AlTiSe₃ (space group R3m, #160) by r2SCAN+rVV10 (remark: the magnetic order is undecided) -> total magnetic moment 1.0 μB/formula unit
SrCO2 (space group Imm2) by r2SCAN meta-GGA -> total magnetic moment 0.00 μB/formula unit
PaCl₄F (space group I4/m, #87) by r2SCAN meta-GGA -> total magnetic moment 0.00 μB/formula unit
HfCoPdZn (space group F-43m) by r2SCAN meta-GGA -> total magnetic moment 0.00 μB/formula unit
ZnMnGeO₄ (space group R-3, #148) by HSE06 hybrid DFT -> total magnetic moment 0.00 μB/formula unit
Ta₄W₅ (space group I4/mmm, #139) by r2SCAN meta-GGA -> total magnetic moment 0.00 μB/formula unit
MnTa₂Fe (space group P4/mmm, #123) by r2SCAN+rVV10 -> total magnetic moment 0.86 μB/formula unit
MnRh₂Al₃ (space group P4/mmm, #123) by r2SCAN meta-GGA -> total magnetic moment 2.69 μB/formula unit
NaCrW2O8 (space group P2/c) by r2SCAN meta-GGA -> total magnetic moment 0.00 μB/formula unit
FeNi₃S₄ (space group P-43m, #215) by GGA-PBEsol -> total magnetic moment 0.45 μB/formula unit
hafnium monoboride (space group Cmcm, #63) by r2SCAN+rVV10 -> total magnetic moment 0.00 μB/formula unit
InIrO4 (space group P2/c) by r2SCAN+rVV10 -> total magnetic moment 0.00 μB/formula unit
MgH₂F₄ (space group Pnnm, #58) by r2SCAN+rVV10 -> total magnetic moment 0.00 μB/formula unit
Ta₆Nb (space group R-3, #148) by r2SCAN+rVV10 -> total magnetic moment 0.00 μB/formula unit
Zr2Ru3OsSi2 (space group R3m) by r2SCAN meta-GGA -> total magnetic moment 0.00 μB/formula unit
Cu₂Ti₃O₈ (space group C2/m, #12) by r2SCAN meta-GGA -> total magnetic moment 0.00 μB/formula unit
CsTlAg₂Se₂ (space group P-3m1, #164) by r2SCAN+rVV10 -> total magnetic moment 0.00 μB/formula unit
sulfur(IV) oxide (space group Aea2, #41) by r2SCAN+rVV10 -> total magnetic moment 0.00 μB/formula unit
Cr5SiB2 (space group I4/mcm) by r2SCAN meta-GGA -> total magnetic moment 0.00 μB/formula unit
Sc(SCN)S (space group P21/m) by r2SCAN+rVV10 -> total magnetic moment 0.00 μB/formula unit
B2 MgAg (space group Pm-3m, #221) by r2SCAN meta-GGA -> total magnetic moment 0.00 μB/formula unit
Ba₆Ca₅ (space group Immm, #71) by r2SCAN meta-GGA -> total magnetic moment 0.02 μB/formula unit
barium monoxide (space group P6₃/mmc, #194) by GGA-PBE -> total magnetic moment 0.00 μB/formula unit
BaYOsO₆ (space group P312, #149) by r2SCAN meta-GGA -> total magnetic moment 1.00 μB/formula unit